Calculated properties

Crystal	Space group	Method	Unit cell volume [Å³]	Number of formula units Z
AlBSb2	Amm2	LDA	520.6	6